{"formula": "magnesium scandium protactinium nitride Mg₂ScPaN₄", "sg": "P2/m", "xc": "DFT (r2SCAN)", "electron DOS mass m_de [m₀]": 1.9, "N_C (300 K) [cm⁻³]": 6.4e+19, "energy separation to the next conduction band [eV]": 0.82, "effective mass of a hole (m*_h) [m₀]": 0.96, "density of states effective mass of holes [m₀]": 1.0, "valence-band effective DOS at 300 K [cm⁻³]": 2.7e+19}
{"formula": "Li₄V₂OF₇", "sg": "Cm", "xc": "r2SCAN+U", "electron DOS mass m_de [m₀]": 29, "N_C (300 K) [cm⁻³]": 4e+21, "gap to the next-higher conduction band in the same spin channel [eV]": 2.29, "density of states effective mass of holes [m₀]": 23, "valence-band effective DOS at 300 K [cm⁻³]": 2.8e+21, "E(VB) − E(VB−1) in the spin channel of the valence-band maximum [eV]": 0.51}
{"formula": "SrAl₂O(BO₃)₂", "sg": "R32", "xc": "DFT (r2SCAN)", "electron DOS mass m_de [m₀]": 0.54, "N_C (300 K) [cm⁻³]": 1e+19, "energy separation to the next conduction band [eV]": 1.88, "effective mass of a hole (m*_h) [m₀]": 8.0, "density of states effective mass of holes [m₀]": 20, "valence-band effective DOS at 300 K [cm⁻³]": 2.2e+21}
{"formula": "C₃₆H₁₆F₁₀O₂", "sg": "P1̄", "xc": "r2SCAN+rVV10", "electron DOS mass m_de [m₀]": 3.2, "N_C (300 K) [cm⁻³]": 1.5e+20, "energy separation to the next conduction band [eV]": 0.17, "effective mass of a hole (m*_h) [m₀]": 15, "density of states effective mass of holes [m₀]": 11, "valence-band effective DOS at 300 K [cm⁻³]": 9.6e+20}
{"formula": "lithium yttrium sulfide LiYS₂", "sg": "R3̄m", "xc": "DFT (r2SCAN)", "electron DOS mass m_de [m₀]": 1.2, "N_C (300 K) [cm⁻³]": 3.5e+19, "energy separation to the next conduction band [eV]": 2.93, "effective mass of a hole (m*_h) [m₀]": 0.97, "density of states effective mass of holes [m₀]": 2.7, "valence-band effective DOS at 300 K [cm⁻³]": 1.1e+20}
{"formula": "Sc-Nb-Ni-Sn compound ScNbNi₂Sn₂", "sg": "Pmn2₁", "xc": "DFT (r2SCAN)", "electron DOS mass m_de [m₀]": 1.7, "N_C (300 K) [cm⁻³]": 5.5e+19, "energy separation to the next conduction band [eV]": 0.00, "effective mass of a hole (m*_h) [m₀]": 1.0, "density of states effective mass of holes [m₀]": 1.3, "valence-band effective DOS at 300 K [cm⁻³]": 3.9e+19}
{"formula": "C10H11NTe", "sg": "P-1", "xc": "r2SCAN+rVV10", "electron DOS mass m_de [m₀]": 5.0, "N_C (300 K) [cm⁻³]": 2.8e+20, "energy separation to the next conduction band [eV]": 0.02, "effective mass of a hole (m*_h) [m₀]": 5.8, "density of states effective mass of holes [m₀]": 7.3, "valence-band effective DOS at 300 K [cm⁻³]": 5e+20}
{"formula": "BaCo₃(CO₃)₄", "sg": "R3", "xc": "r2SCAN+U", "electron DOS mass m_de [m₀]": 18, "N_C (300 K) [cm⁻³]": 2e+21, "gap to the next-higher conduction band in the same spin channel [eV]": 0.01, "effective mass of a hole (m*_h) [m₀]": 7.0, "density of states effective mass of holes [m₀]": 5.9, "valence-band effective DOS at 300 K [cm⁻³]": 3.6e+20}
{"formula": "yttrium vanadium iridium antimonide YVIr₂Sb₂", "sg": "Pmn2₁", "xc": "DFT (r2SCAN)", "electron DOS mass m_de [m₀]": 2.7, "N_C (300 K) [cm⁻³]": 1.1e+20, "energy separation to the next conduction band [eV]": 0.00, "effective mass of a hole (m*_h) [m₀]": 1.1, "density of states effective mass of holes [m₀]": 1.8, "valence-band effective DOS at 300 K [cm⁻³]": 6.2e+19}
{"formula": "SrFe2O(BO3)2", "sg": "R32", "xc": "r2SCAN+U", "electron DOS mass m_de [m₀]": 28, "N_C (300 K) [cm⁻³]": 3.6e+21, "gap to the next-higher conduction band in the same spin channel [eV]": 0.00, "effective mass of a hole (m*_h) [m₀]": 11, "density of states effective mass of holes [m₀]": 12, "valence-band effective DOS at 300 K [cm⁻³]": 9.9e+20}
{"formula": "Ca6Co(CN2)2N3", "sg": "P21212", "xc": "DFT (r2SCAN)", "electron DOS mass m_de [m₀]": 1.4, "N_C (300 K) [cm⁻³]": 4.2e+19, "gap to the next-higher conduction band in the same spin channel [eV]": 0.00, "effective mass of a hole (m*_h) [m₀]": 2.2, "density of states effective mass of holes [m₀]": 6.8, "valence-band effective DOS at 300 K [cm⁻³]": 4.4e+20}
{"formula": "CuCoF4", "sg": "Cmmm", "xc": "r2SCAN+U", "electron DOS mass m_de [m₀]": 1.4, "N_C (300 K) [cm⁻³]": 4.3e+19, "energy distance to the bottom of the conduction band of opposite spin [eV]": 2.56, "effective mass of a hole (m*_h) [m₀]": 4.2, "density of states effective mass of holes [m₀]": 6.6, "valence-band effective DOS at 300 K [cm⁻³]": 4.2e+20}
{"formula": "TlH₂PO₄", "sg": "P1̄", "xc": "DFT (r2SCAN)", "electron DOS mass m_de [m₀]": 1.6, "N_C (300 K) [cm⁻³]": 5.2e+19, "energy separation to the next conduction band [eV]": 0.04, "effective mass of a hole (m*_h) [m₀]": 2.6, "density of states effective mass of holes [m₀]": 3.8, "valence-band effective DOS at 300 K [cm⁻³]": 1.9e+20}
{"formula": "rubidium calcium cerium selenide Rb₂CaCe₂Se₆", "sg": "C2/m", "xc": "r2SCAN+rVV10", "electron DOS mass m_de [m₀]": 28, "N_C (300 K) [cm⁻³]": 3.7e+21, "energy separation to the next conduction band [eV]": 0.00, "effective mass of a hole (m*_h) [m₀]": 2.5, "density of states effective mass of holes [m₀]": 4.6, "valence-band effective DOS at 300 K [cm⁻³]": 2.5e+20}
{"formula": "Sr2DyCu2GaO7", "sg": "Ima2", "xc": "DFT (r2SCAN)", "electron DOS mass m_de [m₀]": 2.1, "N_C (300 K) [cm⁻³]": 7.7e+19, "gap to the next-higher conduction band in the same spin channel [eV]": 0.00, "effective mass of a hole (m*_h) [m₀]": 0.58, "density of states effective mass of holes [m₀]": 2.3, "valence-band effective DOS at 300 K [cm⁻³]": 8.6e+19}
{"formula": "barium magnesium chromium nitride BaMg₂CrN₄", "sg": "Pmn2₁", "xc": "DFT (r2SCAN)", "electron DOS mass m_de [m₀]": 7.6, "N_C (300 K) [cm⁻³]": 5.3e+20, "energy separation to the next conduction band [eV]": 0.00, "effective mass of a hole (m*_h) [m₀]": 1.6, "density of states effective mass of holes [m₀]": 2.1, "valence-band effective DOS at 300 K [cm⁻³]": 7.9e+19}
{"formula": "Pr4SmN5", "sg": "I4", "xc": "DFT (r2SCAN)", "electron DOS mass m_de [m₀]": 0.18, "N_C (300 K) [cm⁻³]": 1.9e+18, "energy separation to the next conduction band [eV]": 1.28, "effective mass of a hole (m*_h) [m₀]": 0.49, "density of states effective mass of holes [m₀]": 2.0, "valence-band effective DOS at 300 K [cm⁻³]": 7.1e+19}
{"formula": "potassium lithium silver selenide K₂LiAgSe₂", "sg": "Ibam", "xc": "r2SCAN+rVV10", "electron DOS mass m_de [m₀]": 0.25, "N_C (300 K) [cm⁻³]": 3.2e+18, "energy separation to the next conduction band [eV]": 1.34, "effective mass of a hole (m*_h) [m₀]": 1.1, "density of states effective mass of holes [m₀]": 2.4, "valence-band effective DOS at 300 K [cm⁻³]": 9.2e+19}
{"formula": "AcI2F", "sg": "R3m", "xc": "r2SCAN+rVV10", "electron DOS mass m_de [m₀]": 1.1, "N_C (300 K) [cm⁻³]": 2.9e+19, "energy separation to the next conduction band [eV]": 1.48, "effective mass of a hole (m*_h) [m₀]": 1.7, "density of states effective mass of holes [m₀]": 3.5, "valence-band effective DOS at 300 K [cm⁻³]": 1.7e+20}
{"formula": "KBOF2", "sg": "P21/c", "xc": "DFT (r2SCAN)", "electron DOS mass m_de [m₀]": 0.60, "N_C (300 K) [cm⁻³]": 1.2e+19, "energy separation to the next conduction band [eV]": 0.84, "density of states effective mass of holes [m₀]": 24, "valence-band effective DOS at 300 K [cm⁻³]": 2.9e+21, "energy offset between the first and second valence bands [eV]": 0.00}
{"formula": "lead molybdenum chloride PbMoCl₆", "sg": "C2/c", "xc": "r2SCAN+U+rVV10", "electron DOS mass m_de [m₀]": 8.8, "N_C (300 K) [cm⁻³]": 6.5e+20, "gap to the next-higher conduction band in the same spin channel [eV]": 1.11, "effective mass of a hole (m*_h) [m₀]": 4.5, "density of states effective mass of holes [m₀]": 5.4, "valence-band effective DOS at 300 K [cm⁻³]": 3.1e+20}
{"formula": "sodium molybdenum chloride Na₃MoCl₆", "sg": "P3̄1c", "xc": "r2SCAN+U+rVV10", "electron DOS mass m_de [m₀]": 5.1, "N_C (300 K) [cm⁻³]": 2.9e+20, "gap to the next-higher conduction band in the same spin channel [eV]": 0.00, "energy distance to the bottom of the conduction band of opposite spin [eV]": 0.42, "effective mass of a hole (m*_h) [m₀]": 5.3, "density of states effective mass of holes [m₀]": 9.0}
{"formula": "ordered Cs₀.₄Rb₀.₆H", "sg": "C2/m", "xc": "r2SCAN+rVV10", "electron DOS mass m_de [m₀]": 0.84, "N_C (300 K) [cm⁻³]": 1.9e+19, "energy separation to the next conduction band [eV]": 0.67, "effective mass of a hole (m*_h) [m₀]": 1.4, "density of states effective mass of holes [m₀]": 1.9, "valence-band effective DOS at 300 K [cm⁻³]": 6.7e+19}
{"formula": "barium nickel tantalum oxide Ba₄NiTa₁₀O₃₀", "sg": "C2", "xc": "r2SCAN+U", "electron DOS mass m_de [m₀]": 1.7, "N_C (300 K) [cm⁻³]": 5.6e+19, "gap to the next-higher conduction band in the same spin channel [eV]": 0.07, "energy distance to the bottom of the conduction band of opposite spin [eV]": 0.01, "effective mass of a hole (m*_h) [m₀]": 2.2, "density of states effective mass of holes [m₀]": 1.6}